First-principles data

* Ir7 Ru1 (Fm-3m): r2SCAN ΔE_f -0.03 eV per atom
* Pb3 Se4 (Pbam): PET-MAD-S 1.6 (machine-learned potential) ΔE_f -0.46 eV per atom
* B9 Ba1 Li1 O15 (R-3c): vdW-DF3-opt2 ΔE_f -2.66 eV per atom
* Al1 Ge5 (Cmcm): r2SCAN ΔE_f 0.02 eV per atom
* Cu2 Si2 Y1 (I4/mmm): r2SCAN ΔE_f -0.64 eV per atom
* Ga1 Pd3 Sn2 (Cmcm): r2SCAN ΔE_f -0.50 eV per atom
* As2 K1 O7 Rh1 (P-1): r2SCAN ΔE_f -1.38 eV per atom
* RbNa2Sc(PO4)2 (P-3m1): r2SCAN ΔE_f -2.74 eV per atom
* As6 Bi1 Ga4 In4 Sb1 (Pm): LDA (remark: doubtful: it includes the strain energy of another functional's geometry) ΔE_f -0.14 eV per atom
* Bi1 O32 Sr12 Ta7 (P1): HSE06 ΔE_f -2.91 eV per atom
* Au2 Ge2 Mg2 Sr1 (R-3m): r2SCAN ΔE_f -0.57 eV per atom
* ilmenite-type nickel titanate: LDA ΔE_f -2.35 eV per atom [expt.: formation enthalpy = -1202.4 kJ/mol, or -2.4924 eV/atom (298 K)]
* cesium permanganate (Pnma): r2SCAN+rVV10 ΔE_f -1.64 eV per atom
* Al1 F5 Sn1 (P2₁2₁2₁): r2SCAN ΔE_f -3.23 eV per atom
* Ba1 O6 W2 (C2/m): PBEsol ΔE_f -2.42 eV per atom
* (Nb₀.₂₅Sb₀.₇₅)₂O₅ (C2/c), random-alloy phase: r2SCAN ΔE_f -1.79 eV per atom